Simulation summary

compound  space group  theory  result
USeCl  P$\bar{1}$  r2SCAN+rVV10  electron density of states mass 1.4 m_e; effective density of conduction states at 300 K 4e+19 per cm³; distance to the next conduction band of its spin 0.02 eV; distance to the conduction bottom of the other spin 0.49 eV; hole mass 5.6 m_e; hole density of states mass 4.7 m_e
Cu$_{2}$HgSiTe$_{2}$S$_{2}$  C2  r²SCAN  electron density of states mass 0.12 m_e; effective density of conduction states at 300 K 1.1e+18 per cm³; distance to the next conduction band 1.34 eV; hole mass 0.38 m_e; hole density of states mass 0.60 m_e; effective density of valence states at 300 K 1.2e+19 per cm³
K4MgU3O12  Im-3m  r²SCAN  electron density of states mass 17 m_e; effective density of conduction states at 300 K 1.7e+21 per cm³; distance to the next conduction band 0.00 eV; hole mass 16 m_e; hole density of states mass 34 m_e; effective density of valence states at 300 K 5e+21 per cm³
rubidium dititanate  C2/m  r²SCAN  electron density of states mass 5.6 m_e; effective density of conduction states at 300 K 3.4e+20 per cm³; distance to the next conduction band 1.01 eV; hole mass 7.3 m_e; hole density of states mass 16 m_e; effective density of valence states at 300 K 1.6e+21 per cm³
Ba2InF7  P21/c  r²SCAN  electron density of states mass 0.62 m_e; effective density of conduction states at 300 K 1.2e+19 per cm³; distance to the next conduction band 0.59 eV; hole density of states mass 27 m_e; effective density of valence states at 300 K 3.6e+21 per cm³; distance to the next valence band 0.00 eV
K$_{2}$Zn$_{2}$MnTe$_{4}$  C2/m  r2SCAN+rVV10  electron density of states mass 0.94 m_e; effective density of conduction states at 300 K 2.3e+19 per cm³; distance to the next conduction band of its spin 0.01 eV; hole mass 0.61 m_e; hole density of states mass 2.5 m_e; effective density of valence states at 300 K 9.9e+19 per cm³
monoclinic lithium manganese sulfate  -  r2SCAN+U  electron density of states mass 1.0 m_e; effective density of conduction states at 300 K 2.7e+19 per cm³; distance to the next conduction band of its spin 0.16 eV; hole mass 33 m_e; hole density of states mass 18 m_e; effective density of valence states at 300 K 1.9e+21 per cm³
NaTlInCl3  P21/m  r2SCAN+rVV10  electron density of states mass 1.0 m_e; effective density of conduction states at 300 K 2.7e+19 per cm³; distance to the next conduction band 0.80 eV; hole mass 0.44 m_e; hole density of states mass 1.5 m_e; effective density of valence states at 300 K 4.4e+19 per cm³
Ba$_{3}$CrO$_{6}$  Cmc2$_{1}$  r²SCAN  electron density of states mass 16 m_e; effective density of conduction states at 300 K 1.6e+21 per cm³; distance to the next conduction band 0.00 eV; hole mass 3.3 m_e; hole density of states mass 8.9 m_e; effective density of valence states at 300 K 6.7e+20 per cm³
K$_{2}$SrHfH$_{8}$  I$\bar{4}$  r²SCAN  electron density of states mass 0.91 m_e; effective density of conduction states at 300 K 2.2e+19 per cm³; distance to the next conduction band 1.67 eV; hole mass 4.0 m_e; hole density of states mass 11 m_e; effective density of valence states at 300 K 8.9e+20 per cm³
Rb$_{4}$CuGe$_{2}$O$_{7}$  P$\bar{1}$  r²SCAN  electron density of states mass 18 m_e; effective density of conduction states at 300 K 1.9e+21 per cm³; distance to the next conduction band of its spin 0.83 eV; hole density of states mass 18 m_e; effective density of valence states at 300 K 2e+21 per cm³; distance to the next valence band of its spin 0.82 eV
C$_{9}$H$_{15}$NO$_{2}$  P1  r2SCAN+rVV10  electron density of states mass 6.4 m_e; effective density of conduction states at 300 K 4e+20 per cm³; distance to the next conduction band 0.12 eV; hole mass 11 m_e; hole density of states mass 10 m_e; effective density of valence states at 300 K 7.9e+20 per cm³
C$_{19}$H$_{11}$NO$_{3}$  P$\bar{1}$  r2SCAN+rVV10  electron density of states mass 5.3 m_e; effective density of conduction states at 300 K 3.1e+20 per cm³; distance to the next conduction band 0.01 eV; hole mass 11 m_e; hole density of states mass 9.4 m_e; effective density of valence states at 300 K 7.2e+20 per cm³
Li$_{2}$BiSbSe$_{4}$  P2/m  r²SCAN  electron density of states mass 0.27 m_e; effective density of conduction states at 300 K 3.5e+18 per cm³; distance to the next conduction band 0.77 eV; hole mass 0.85 m_e; hole density of states mass 1.7 m_e; effective density of valence states at 300 K 5.8e+19 per cm³
germanium oxide  C2  r²SCAN  electron density of states mass 0.48 m_e; effective density of conduction states at 300 K 8.3e+18 per cm³; distance to the next conduction band 2.54 eV; hole mass 6.7 m_e; hole density of states mass 15 m_e; effective density of valence states at 300 K 1.5e+21 per cm³
NaLi2YSb2  P-3m1  r²SCAN  electron density of states mass 1.4 m_e; effective density of conduction states at 300 K 4.2e+19 per cm³; distance to the next conduction band 1.66 eV; hole mass 0.23 m_e; hole density of states mass 0.35 m_e; effective density of valence states at 300 K 5.1e+18 per cm³
cobalt sulphate  F$\bar{4}$3m  r2SCAN+U  electron density of states mass 8.2 m_e; effective density of conduction states at 300 K 5.9e+20 per cm³; distance to the next conduction band of its spin 0.00 eV; hole mass 3.2 m_e; hole density of states mass 3.6 m_e; effective density of valence states at 300 K 1.7e+20 per cm³
TlCdSeCl  P3m1  r2SCAN+rVV10  electron density of states mass 0.25 m_e; effective density of conduction states at 300 K 3.2e+18 per cm³; distance to the next conduction band 2.99 eV; hole mass 0.89 m_e; hole density of states mass 2.4 m_e; effective density of valence states at 300 K 9.5e+19 per cm³
KCoIO6  P312  r²SCAN  electron density of states mass 22 m_e; effective density of conduction states at 300 K 2.6e+21 per cm³; distance to the next conduction band of its spin 0.00 eV; hole mass 18 m_e; hole density of states mass 15 m_e; effective density of valence states at 300 K 1.5e+21 per cm³
C$_{18}$H$_{12}$Cl$_{3}$OP  P$\bar{1}$  r2SCAN+rVV10  electron density of states mass 6.9 m_e; effective density of conduction states at 300 K 4.6e+20 per cm³; distance to the next conduction band 0.01 eV; hole mass 7.2 m_e; hole density of states mass 6.4 m_e; effective density of valence states at 300 K 4.1e+20 per cm³
C$_{15}$H$_{17}$N$_{3}$O$_{2}$S  P$\bar{1}$  r2SCAN+rVV10  electron density of states mass 1.9 m_e; effective density of conduction states at 300 K 6.4e+19 per cm³; distance to the next conduction band 0.27 eV; hole mass 13 m_e; hole density of states mass 8.1 m_e; effective density of valence states at 300 K 5.8e+20 per cm³
Ce3ZnAlS7  P6_3  r²SCAN  electron density of states mass 11 m_e; effective density of conduction states at 300 K 8.6e+20 per cm³; distance to the next conduction band of its spin 0.00 eV; distance to the conduction bottom of the other spin 0.55 eV; hole density of states mass 33 m_e; effective density of valence states at 300 K 4.8e+21 per cm³
K$_{3}$Np$_{2}$O$_{5}$F$_{2}$  I4/mmm  r²SCAN  electron density of states mass 6.3 m_e; effective density of conduction states at 300 K 4e+20 per cm³; distance to the next conduction band of its spin 0.00 eV; distance to the conduction bottom of the other spin 0.60 eV; hole mass 7.7 m_e; hole density of states mass 5.5 m_e
SrTcN$_{3}$  C2/c  r²SCAN  electron density of states mass 6.5 m_e; effective density of conduction states at 300 K 4.2e+20 per cm³; distance to the next conduction band 0.01 eV; hole mass 4.2 m_e; hole density of states mass 4.8 m_e; effective density of valence states at 300 K 2.7e+20 per cm³
Sr2MgMoN4  Pmmn  r²SCAN  electron density of states mass 1.4 m_e; effective density of conduction states at 300 K 4.4e+19 per cm³; distance to the next conduction band 0.51 eV; hole mass 2.2 m_e; hole density of states mass 4.3 m_e; effective density of valence states at 300 K 2.3e+20 per cm³
BaLaAuSe3  Cmcm  r2SCAN+rVV10  electron density of states mass 1.3 m_e; effective density of conduction states at 300 K 3.8e+19 per cm³; distance to the next conduction band 0.06 eV; hole mass 0.69 m_e; hole density of states mass 0.75 m_e; effective density of valence states at 300 K 1.6e+19 per cm³
NaBaTbWO$_{6}$  F$\bar{4}$3m  r²SCAN  electron density of states mass 2.9 m_e; effective density of conduction states at 300 K 1.2e+20 per cm³; distance to the next conduction band 0.12 eV; hole mass 2.5 m_e; hole density of states mass 9.8 m_e; effective density of valence states at 300 K 7.6e+20 per cm³
C$_{22}$H$_{26}$CdN$_{8}$O$_{6}$  P$\bar{1}$  r2SCAN+rVV10  electron density of states mass 15 m_e; effective density of conduction states at 300 K 1.4e+21 per cm³; distance to the next conduction band 0.01 eV; hole mass 11 m_e; hole density of states mass 10 m_e; effective density of valence states at 300 K 7.9e+20 per cm³
Na$_{4}$Ni(P$_{2}$O$_{7}$)F$_{2}$  Imma  r2SCAN+U  electron density of states mass 24 m_e; effective density of conduction states at 300 K 2.9e+21 per cm³; distance to the next conduction band of its spin 0.08 eV; hole mass 18 m_e; hole density of states mass 11 m_e; effective density of valence states at 300 K 9.2e+20 per cm³
C$_{16}$H$_{12}$FeN$_{8}$  C2/c  r2SCAN+rVV10  electron density of states mass 8.8 m_e; effective density of conduction states at 300 K 6.6e+20 per cm³; distance to the next conduction band 0.00 eV; hole mass 12 m_e; hole density of states mass 14 m_e; effective density of valence states at 300 K 1.3e+21 per cm³
Li$_{4}$Tm$_{3}$YS$_{8}$  R$\bar{3}$m  r²SCAN  electron density of states mass 1.0 m_e; effective density of conduction states at 300 K 2.6e+19 per cm³; distance to the next conduction band 0.00 eV; hole mass 0.96 m_e; hole density of states mass 2.8 m_e; effective density of valence states at 300 K 1.2e+20 per cm³
K$_{2}$MnPO$_{3}$F$_{4}$  P2$_{1}$/c  r2SCAN+U  electron density of states mass 16 m_e; effective density of conduction states at 300 K 1.6e+21 per cm³; distance to the next conduction band of its spin 0.15 eV; hole mass 8.9 m_e; hole density of states mass 10 m_e; effective density of valence states at 300 K 8.1e+20 per cm³